FeGe(OH)6 [P1] was studied in r²SCAN+D4, where its total magnetic moment equals 2.00 μB per formula unit.
ZrFe2P12 [C2/c, monoclinic] was studied in r²SCAN+rVV10, where its magnetic moment equals 0.00 μB per formula unit.
Within hybrid DFT (HSE06), Nb2MnIr3 [P2/m] (remark: another spin order may be lower) is found to have a net moment m per formula unit of 2.18 Bohr magnetons.
Sc3Co2PtSn3 [P-62m, hexagonal] was studied in DFT (PBE), where its net moment per formula unit equals 0.00 μB.
Within DFT (r2SCAN), Zr6VZn5 [Cmmm, orthorhombic] is found to have a net moment per formula unit of 0.00 μB.
Pd2Co2GeSi [P-6m2, hexagonal] was studied in BLYP (remark: not the ground state; doubtful), where its total spin moment per formula unit equals 1.49 μB.
Dy3S4 [I-43d, cubic] was studied in DFT (r2SCAN) (remark: 4f moments left out), where its magnetic moment per formula unit equals 0.00 μB.
Within DFT (PBEsol), MnFeB2 [Amm2, orthorhombic] is found to have a total magnetic moment per formula unit of 3.01 μB.
TlCuO [C2/m, monoclinic] was studied in r²SCAN+rVV10, where its total magnetic moment equals 0.00 μB/formula unit.
Mg10N [C2/m, monoclinic] was studied in DFT (r2SCAN), where its total spin moment equals 0.00 μB/formula unit.
Within hybrid DFT (HSE06), Rb2LiY4CuTa8O28 [C2, monoclinic] is found to have a total magnetic moment of 0.00 μB/formula unit.
Zr6MnRu3Ga2O2 [R-3m, rhombohedral] was studied in DFT (PBEsol), where its total spin moment equals 1.3 μB per formula unit.
Sr6Mg2As2Te5 [R-3m, rhombohedral] was studied in r²SCAN+rVV10, where its magnetic moment equals 0.00 μB per formula unit.
Within DFT (PBEsol), TiRhP [Pnma, orthorhombic] is found to have a magnetic moment per formula unit of 0.00 μB.
Ti3Mn2Ru [P4/mmm, tetragonal] was studied in DFT (r2SCAN), where its total magnetic moment equals 1.71 μB/formula unit.
Ag2F [I4/mmm, tetragonal] was studied in DFT (r2SCAN), where its magnetic moment per formula unit equals 0.00 μB.
Within r²SCAN+U, MgFeCrO4 [Imma, orthorhombic] is found to have a magnetic moment of 2.00 μB/formula unit.
HfVI6 [C2/m, monoclinic] was studied in DFT-LDA, where its magnetic moment equals 0.00 μB per formula unit.
WCoPt2 [Cmcm, orthorhombic] was studied in DFT-LDA (remark: another spin order may be lower), where its total magnetization equals 0.52 μB per formula unit.
wurtzite-stannite Li2CdGeS4 was studied in DFT (r2SCAN), where its total magnetic moment per formula unit equals 0.00 μB.
Within DFT (r2SCAN), Pd2PtAl6 [P1, triclinic] is found to have a total spin moment of 0.00 μB/formula unit.
Within hybrid DFT (HSE06), RbKPb2O3 [R32, rhombohedral] is found to have a magnetic moment of 0.00 μB/formula unit.
Eu2Re6S11 [R-3c, rhombohedral] was studied in DFT (r2SCAN), where its net moment m per formula unit equals 14.00 Bohr magnetons.
Within r²SCAN+U, NaMnCl3 [Pnma, orthorhombic] is found to have a total spin moment per formula unit of 0.00 μB.
Within DFT (r2SCAN), Ca2LaYMg2Ta2O12 [P1, triclinic] is found to have a magnetic moment of 0.00 μB per formula unit.
RbNa2Cu3P2 [R-3m, rhombohedral] was studied in DFT (r2SCAN), where its net moment m per formula unit equals 0.00 Bohr magnetons.
CaAl3BO7 [P-1] was studied in hybrid DFT (HSE06), where its net moment m per formula unit equals 0.00 Bohr magnetons.
Within DFT (r2SCAN), Cs2Ag2ZrTe4 [C222, orthorhombic] is found to have a magnetic moment per formula unit of 0.00 μB.
Within MGGAC, GdTlSe2 [R-3m] (remark: other calculations of this phase find no net moment) is found to have a total magnetic moment of 7.0 μB per formula unit.
Gd4Mo4O11 [Pbam, orthorhombic] was studied in r²SCAN+U, where its magnetic moment per formula unit equals 0.00 μB.
HfTi2VO8 [P2] was studied in DFT (PBEsol) (remark: another spin order may be lower), where its net moment equals 0.99 μB/formula unit.
PuNbO6 [R-3, rhombohedral] was studied in r²SCAN+U, where its magnetic moment per formula unit equals 0.00 μB.